r²SCAN run on Sc2ReB6 [Pbam] finished: field gradient Vzz (Re) = 10.2 ×10²¹ V/m², field gradient's asymmetry (Re) = 0.17, quadrupole coupling size (Re) = 478 MHz, highest NQR line (Re) = 143 MHz
r2SCAN with HSE06 band edges run on orthorhombic strontium stannate (SrSnO3) [Cmcm, orthorhombic], Sn interstitial, under the most favorable growth conditions for the defect (remark: further charges may be stable) finished: formation energy with Fermi level at valence band top (charge +4) = -3.93 eV, formation energy with Fermi level at valence band top (charge 0) = 7.63 eV
r2SCAN+rVV10 run on amorphous Ge50Se38Te12 (remark: a learned potential made the glass) finished: harmonic heat capacity (100 K) = 0.220 J/(g K), harmonic heat capacity (150 K) = 0.259 J/(g K), harmonic heat capacity (200 K) = 0.277 J/(g K), harmonic heat capacity (250 K) = 0.287 J/(g K), harmonic heat capacity (300 K) = 0.292 J/(g K), harmonic heat capacity (400 K) = 0.298 J/(g K)
r2SCAN+rVV10 shifted to the HSE06 gap run on orthorhombic bismuth telluride (Bi2Te3) [Pnma, orthorhombic] finished: calculated onset above band gap = 0.16 eV, onset of direct absorption at 10 per μm = 1.29 eV, direct absorption at 589 nm = 60 per μm, efficiency of an ideal solar cell 0.5 μm thick by direct absorption = 26.8 %
r²SCAN run on hexagonal manganese monogermanide (MnGe) [P6/mmm, hexagonal] finished: volume = 15.2 Å³/atom
LDA run on Sc4CoCu3 [P4/mmm], -3.6% biaxial strain in the (001) plane finished: volume = 15.0 Å³/atom
r2SCAN shifted to the HSE06 gap run on tetragonal O8V2YYb [I-4m2, tetragonal] finished: refractive index at long wavelengths = 1.90, electronic permittivity = 3.60, refractive index at 589 nm = 1.92, birefringence at long wavelengths = 0.141, birefringence at 589 nm = 0.149, Abbe number = 50
r²SCAN run on monoclinic SSnTe [Cm, monoclinic] (remark: doubtful: it includes the strain energy of another functional's geometry) finished: formation energy = -0.15 eV/atom
r2SCAN+rVV10 run on RbHgInI4 [C2/m] finished: electrons per atom (filled shells, Rb 4p) = 6.0, band centre from the valence band top (filled shells, Rb 4p) = -10.82 eV, electrons per atom (filled shells, Hg 5d) = 10, band centre from the valence band top (filled shells, Hg 5d) = -4.69 eV, electrons per atom (filled shells, In 5s) = 1.1, band centre from the valence band top (filled shells, In 5s) = -6.47 eV
r²SCAN run on C [Fd-3m], Mg on C's site next to a vacancy of C finished: transition level above valence band (+1/0) = 0.05 eV, transition level above valence band (0/-1) = 1.85 eV, transition level above valence band (-1/-2) = 2.51 eV
r2SCAN+rVV10 run on monoclinic BeBr3Tl [C2/m, monoclinic] finished: hole mass (along b) = 1.3 m_e, hole mass (at 20° from the normal to the bc plane) = 2.2 m_e, hole mass (at 20° from c) = 5.2 m_e
r²SCAN run on monoclinic La2OSe2 [P2_1/c, monoclinic] finished: calculated band gap = 2.50 eV